Calculated properties

Calculations on Cs2TlFeF6 in Fm-3m, #225 with r2SCAN+U yield a bulk elastic modulus of 40 GPa.
Calculations on KTiBr3 in P1, #1 with r2SCAN+U+rVV10 yield a bulk elastic modulus of 16 GPa.
Calculations on CaLa2Ta2N6 in I4/mmm with r²SCAN yield a bulk elastic modulus of 146 GPa.
Calculations on SrIr2GeSi in I4mm, #107 with r²SCAN yield a bulk elastic modulus of 109 GPa.
With r²SCAN, we obtain for PdPtAg2 in P6_3/mmc, #194 a bulk elastic modulus of 162 GPa.
Calculations on Pd5CdAs in P4/mmm, #123 with r²SCAN yield a bulk elastic modulus of 154 GPa.
Calculations on Cs2MgH4 in I4/mmm, #139 with r²SCAN yield a bulk elastic modulus of 17 GPa.
With r²SCAN, we obtain for HfTi4Mn in C2/m, #12 a bulk elastic modulus of 130 GPa.
Calculations on Rb5CuO2Te in P4/mmm, #123 with GGA-PBEsol yield a bulk elastic modulus of 22 GPa.
Calculations on La2RhGa10 in I4/mmm, #139 with r²SCAN yield a bulk elastic modulus of 82 GPa.
Calculations on Ta6WFe in I4/mmm, #139 with r²SCAN yield a bulk elastic modulus of 210 GPa.
Calculations on L12 YAl3 in Pm-3m with r²SCAN yield a bulk elastic modulus of 82 GPa.
Calculations on LaHAt2 in R3m, #160 (on the lattice of LaFAt2) with r2SCAN+D3(BJ) yield a bulk elastic modulus of 16 GPa.
With r²SCAN, we obtain for LiGdSiO4 in Pnma, #62 a bulk elastic modulus of 79 GPa.
Calculations on Au8In2Ge in Immm, #71 with r²SCAN yield a bulk elastic modulus of 115 GPa.
Calculations on Zr4CN in Cmmm with PET-OMAD-S (machine-learned potential) yield a bulk elastic modulus of 161 GPa.
With rev-vdW-DF2, we obtain for LiCaAlF6 (LiCAF) a bulk elastic modulus of 70 GPa.
Calculations on Ba4SI3 in P2/c with r2SCAN+rVV10 yield a bulk elastic modulus of 30 GPa.
With r2SCAN+U, we obtain for BaLaCoO4 in Cm, #8 a bulk elastic modulus of 130 GPa.
With r²SCAN, we obtain for W4Ni2C in Fd-3m, #227 a bulk elastic modulus of 329 GPa.
With PET-OMAD-S (machine-learned potential), we obtain for Ti2PdAgAl2 in P-6m2 a bulk elastic modulus of 129 GPa.
Calculations on Y6Bi5S in C2/m with PET-MAD-S 1.6 (machine-learned potential) yield a bulk elastic modulus of 53 GPa.
With r²SCAN, we obtain for Ta2Mn in I4/mmm, #139 a bulk elastic modulus of 236 GPa.
Calculations on HfNi4Pt in F-43m, #216 with r²SCAN yield a bulk elastic modulus of 225 GPa.
Calculations on Sr7W4O19 in C2/m with r²SCAN yield a bulk elastic modulus of 113 GPa.
Calculations on CuRuF6 in P-1, #2 with r²SCAN yield a bulk elastic modulus of 33 GPa.
With r²SCAN, we obtain for Ir3Al4 in R-3m, #166 a bulk elastic modulus of 201 GPa.
Calculations on RhPtNi2Cu4 in Fmm2, #42 with GGA-PBEsol yield a bulk elastic modulus of 205 GPa.
With r²SCAN, we obtain for La2Cu6Si3 in P-62m, #189 a bulk elastic modulus of 100 GPa.
With SG4, we obtain for Hg4STeSe2 in Cm, #8 a bulk elastic modulus of 45 GPa.
With r2SCAN+U, we obtain for NaV2O5 in Pmn2_1, #31 a bulk elastic modulus of 57 GPa.
With r2SCAN+U, we obtain for MgFeSiO4 in Pnma a bulk elastic modulus of 135 GPa.